Computed values

Calculations on rhombohedral PbFe(BO3)2 in R-3 with r²SCAN+U yield an onset of interband transitions of 1.25 eV, an α_s (opaque sample) of 77 %, a luminous transmittance T_lum for a 10 nm thin film of 60 %, a width of the hyperbolic frequency range of 0.00 eV and an average imaginary part of the interband relative permittivity (800–2500 nm) of 1.0.

With optB86b-vdW, we obtain for c-indium sesquioxide an elastic constant C33 of 230 GPa, an elastic constant C44 of 58.1 GPa and an elastic constant C66 of 58.1 GPa.

Calculations on orthorhombic CaTi2O4 in Cmcm (gap: HSE06) with an index that was given by hand (remark: with an index that was given by hand) yield a mask-induced best-focus difference between two pitches of 7.7 nm, a layer thickness d (OD = 3, λ = 193 nm) of 117 nm, a dense-line contrast of the mask of 100 %, a thin-film refractive index (n) at λ = 193 nm of 1.70 and an extinction coefficient k of the film at 193 nm of 0.91.

With r²SCAN, we obtain for orthorhombic ScTiGe4 in Amm2 an E_f of -0.5 eV atom⁻¹.